When rhombohedral K4La3ScS8 [R-3m] is calculated with DFT-HSE06, the calculated band-gap energy is 3.12 eV.